Computed values

Crystal & Space group & System & Method & Remark & CBM effective mass [m0] \\
\hline
S$_7$SeSn$_3$Ti & R3m & -1% uniaxial strain along [0001] & r2SCAN & - & 0.56 \\
SeO2 & P212121 & +1.2% shear strain between [100] and [001] & MGGAC & doubtful & 1.63 \\
Cs$_6$OSe$_2$ & P$\bar{3}$m1 & - & r2SCAN & - & 0.39 \\
MgZnPbMnO6 & R3 & - & HLE17 & - & 1.75 \\
FrAuBr2Cl & I4/mmm & - & r²SCAN+rVV10 & - & 0.18 \\
Br$_3$H$_3$NY & P$\bar{1}$ & - & r²SCAN+rVV10 & - & 2.40 \\
CdP2O6 & P212121 & - & r2SCAN & - & 0.54 \\
GeOS$_2$Tl$_2$ & P$\bar{1}$ & - & r²SCAN+rVV10 & - & 0.56 \\
Cd$_2$CuF$_8$ & C2/m & - & r2SCAN & - & 11.00 \\
Re2AlGaSi2 & P4mm & 1 + 1 superlattice & LDA & doubtful: the gap is so narrow that the bands may be inverted & 0.51 \\
NaKTa2S4 & P-3m1 & - & r2SCAN & - & 0.68 \\
ordered CdSn$_{0.5}$Si$_{0.5}$P$_2$ & I$\bar{4}$ & - & r2SCAN & - & 0.14 \\
GeHfLiRh & F$\bar{4}$3m & - & LDA & - & 0.66 \\
Cd2Mg3ZnTe6 & P1 & - & TASK & - & 0.22 \\
ordered In$_{0.4}$Al$_{0.6}$P$_{0.6}$Sb$_{0.4}$ & R3m & - & HSE06 & doubtful: the gap is so narrow that the bands may be inverted & 0.13 \\
NdYBr5 & P21/m & - & r²SCAN+rVV10 & - & 1.70 \\